DFT results

formula; space group; theory; result
Be3ZnTe3S; R3m, rhombohedral; PET-OMAD-S+D3(BJ) (machine-learned potential); unit cell volume (hexagonal axes, 24 atoms) 494.4 Å³
Ba2NdAlO5; P21, monoclinic; r2SCAN+rVV10; volume of the unit cell (18 atoms) 296.6 Å³
SnGe4S4Te; R3m, rhombohedral; PET-OMAD-S (machine-learned potential); "volume of the unit cell (hexagonal axes) 645.8 Å³; number of formula units Z 3"
Tl2InTi15O12Te6; P4/mmm, tetragonal; r2SCAN; "unit cell volume 614.9 Å³; number of formula units Z 1"
MgCdBe2S4; P3m1; WC; "cell volume 149.2 Å³; number of atoms in the cell 8; volume per atom 18.65 Å³"
RbMgCuTe2; I-4m2; PBEsol; unit cell volume (10 atoms) 289.1 Å³
LiTiIrSn; F-43m, cubic; AM05; "unit cell volume (16 atoms) 242.7 Å³; volume per atom 15.17 Å³"
Au7Al; I4/mmm, tetragonal; PBEsol; volume of the unit cell (16 atoms) 271.1 Å³